Compound & Space group & Theory & Result \\
\hline
C$_9$H$_9$N$_3$O$_5$ & P2$_1$ & r²SCAN+rVV10 & electron density of states mass 15 m_e; effective density of conduction states at 300 K 1.5e+21 per cm³; distance to the next conduction band 0.00 eV; hole mass 5.1 m_e; hole density of states mass 5.4 m_e; effective density of valence states at 300 K 3.1e+20 per cm³ \\
La$_4$Mg$_3$Pd & P4/mmm & r2SCAN & unscreened plasma energy of free electrons 3.16 eV; least unscreened plasma energy over polarisations 3.02 eV; lowest plasmon 10.44 eV; plasmonic quality −ε1/ε2 at 633 nm 0.30; sunlight absorbed by an opaque piece 40 %; daylight through a 10 nm film 29 % \\